DFT results

Crystal & Symmetry & Theory & Result \\
\hline
YCr$_2$Si$_2$ & I4/mmm & r2SCAN & density 4.88 g/cc; energy relative to competing phases -89 meV atom⁻¹; cohesive energy (E$_{coh}$) 4.65 eV per atom; DOS at the Fermi level 0.43 per eV per atom \\
ZrPtGe & F$\bar{4}$3m & LDA & computed lowest direct band-gap energy E$_{dir}$ 1.876 eV \\
Zr$_3$B$_5$C & P$\bar{6}$2m & r2SCAN & mean atomic volume 10.0 Å³/atom \\
TlPdPS$_4$ & I4/mcm & r2SCAN+rVV10 & static dielectric constant ε$_0$ 9.4 \\